compound	space group	theory	result	measured
TiFeSbO6	P-31c, No. 163	r2SCAN + spin-orbit coupling	magnetic anisotropy constant -0.29 MJ/m³; magnetic anisotropy energy -0.18 meV per magnetic atom	-
Fe2CsSe3	Cmcm, No. 63	r2SCAN + spin-orbit coupling	magnetic anisotropy constant 0.16 MJ/m³; magnetic anisotropy energy 0.083 meV per magnetic atom	-
Co2Mg2Ge	P4/mbm, No. 127	r2SCAN + spin-orbit coupling	magnetic anisotropy constant 0.51 MJ/m³; magnetic anisotropy energy 0.12 meV per magnetic atom	-
InCrTe2	R3m	r2SCAN + spin-orbit coupling	magnetic anisotropy constant 0.81 MJ/m³; magnetic anisotropy energy 0.55 meV per magnetic atom	-
FePt5Sb	P4/mmm	r2SCAN + spin-orbit coupling	magnetic anisotropy constant -2.05 MJ/m³; magnetic anisotropy energy -1.5 meV per magnetic atom	-
Pt2FeMg	P4/mmm, No. 123	r2SCAN + spin-orbit coupling	magnetic anisotropy constant -2.64 MJ/m³	-
Fe2Ca2Si2N	C2/m, No. 12	r2SCAN + spin-orbit coupling	magnetic anisotropy constant 0.53 MJ/m³	-
Pt3Rh12Fe	P4/mmm, No. 123	r2SCAN + spin-orbit coupling	magnetic anisotropy constant 0.47 MJ/m³; magnetic anisotropy energy 0.65 meV per magnetic atom; spin magnetisation 0.16 T	-
Pt2RhNi	P4/mmm, No. 123	r2SCAN + spin-orbit coupling	magnetic anisotropy constant 3.26 MJ/m³; magnetic anisotropy field 22 T; magnetic hardness parameter 5.53; bound on the energy product 27 kJ/m³; spin magnetisation 0.37 T	-
BaMgMnS3	Cmcm	r2SCAN + spin-orbit coupling	magnetic anisotropy constant 0.051 MJ/m³; magnetic anisotropy energy 0.044 meV per magnetic atom	-
HfCrAs	P-62m	r2SCAN + spin-orbit coupling	magnetic anisotropy constant -0.74 MJ/m³; magnetic anisotropy energy -0.23 meV per magnetic atom; spin magnetisation 0.60 T	-
Zn3Pt12Mn	P4/mmm, No. 123	r2SCAN + spin-orbit coupling	magnetic anisotropy constant -0.43 MJ/m³; magnetic anisotropy energy -0.64 meV per magnetic atom; spin magnetisation 0.21 T	-
Fe2Pd2Pt5	C2/m	r2SCAN + spin-orbit coupling	magnetic anisotropy constant 0.78 MJ/m³; magnetic anisotropy energy 0.32 meV per magnetic atom; magnetic anisotropy field 2.5 T; magnetic hardness parameter 1.25; bound on the energy product 126 kJ/m³; spin magnetisation 0.80 T	-
Sn3FeSr	I4mm, No. 107	r2SCAN + spin-orbit coupling	magnetic anisotropy constant -0.92 MJ/m³; magnetic anisotropy energy -0.74 meV per magnetic atom; spin magnetisation 0.18 T	-
Mn4VSc	R3m, No. 160	r2SCAN + spin-orbit coupling	magnetic anisotropy constant -1.67 MJ/m³; magnetic anisotropy energy -0.19 meV per magnetic atom; spin magnetisation 0.49 T	-
HfCrAgS4	Cm, No. 8	r2SCAN + spin-orbit coupling	magnetic anisotropy constant 0.016 MJ/m³; magnetic anisotropy energy 0.014 meV per magnetic atom	-
CrCuBaSe3	Cmcm, No. 63	r2SCAN + spin-orbit coupling	magnetic anisotropy constant 0.10 MJ/m³; magnetic hardness parameter 1.39; bound on the energy product 13 kJ/m³; spin magnetisation 0.26 T	-
Co10V2Y	Immm, No. 71	r2SCAN + spin-orbit coupling	magnetic anisotropy constant 0.77 MJ/m³; magnetic anisotropy energy 0.078 meV per magnetic atom; magnetic anisotropy field 1.8 T; magnetic hardness parameter 0.91; bound on the energy product 234 kJ/m³; spin magnetisation 1.08 T	Co10V2Y (ThMn12 type, I4/mmm): saturation moment per atom 0.553 μB (77 K)
Ta2CoSe5	Cmcm, No. 63	r2SCAN + spin-orbit coupling	magnetic anisotropy constant 0.19 MJ/m³; magnetic anisotropy energy 0.21 meV per magnetic atom; spin magnetisation 0.06 T	-
Sc4Co2RuSn	R-3m	r2SCAN + spin-orbit coupling	magnetic anisotropy constant 0.14 MJ/m³; magnetic anisotropy energy 0.061 meV per magnetic atom	-
Hf6Co5Ir	Immm	r2SCAN + spin-orbit coupling	magnetic anisotropy constant 0.66 MJ/m³; magnetic anisotropy field 4.8 T; magnetic hardness parameter 2.64; bound on the energy product 24 kJ/m³; spin magnetisation 0.35 T	-
MnAc2RaS5	I4/mcm, No. 140	r2SCAN + spin-orbit coupling	magnetic anisotropy constant 0.16 MJ/m³; magnetic anisotropy energy 0.24 meV per magnetic atom	-
SrCa2CrF8	Pmmm	r2SCAN + spin-orbit coupling	magnetic anisotropy constant 0.41 MJ/m³; magnetic anisotropy energy 0.42 meV per magnetic atom	-
AgPd14Rh	Amm2, No. 38	r2SCAN + spin-orbit coupling	magnetic anisotropy constant 0.12 MJ/m³; spin magnetisation 0.34 T	-